crystal & symmetry & case & theory & remark & result \\
\hline
Ag8Ge & - & (100)-cut slab, approximately 9 Å thick, with Au on the outermost Ag sites & MS0 & doubtful & density of states within about 0.2 eV of the Fermi energy 0.244 states/eV per atom \\
tetragonal Pt2SeS & P-4m2 & mobile holes (h⁺) & r2SCAN+SOC & The undoped crystal's own electrons and holes change the coefficient by 10 μV/K or more up to 10¹⁹ per cm³ at 600 K and up to 10²⁰ at 900 K, and the second set's often at heavier doping and lower temperature too. Those values hang on the gap, and on giving electrons and holes the same relaxation time. r2SCAN usually makes a gap too narrow. HSE06 gives these bands a gap of 1.38 eV & Seebeck coefficient (1e+18 cm⁻³ doping, 300 K) 530 uV/K; Seebeck coefficient (1e+19 cm⁻³ doping, 300 K) 338 uV/K; Seebeck coefficient (1e+20 cm⁻³ doping, 300 K) 195 uV/K; Seebeck coefficient (1e+21 cm⁻³ doping, 300 K) 103 uV/K \\
Ta3V14S32 & P3m1 & - & r²SCAN & - & ρ 4.15 g/cm^3; energy above the lowest-energy combination of other phases 17 meV/atom; atomisation energy per atom 4.86 eV per atom; density of states at the Fermi level 0.25 per eV per atom \\
hexagonal Co3Pd & P63/mmc & - & r²SCAN & - & mean Bader atomic volume of cobalt 10.7 Å³; mean Bader atomic volume of palladium 15.5 Å³ \\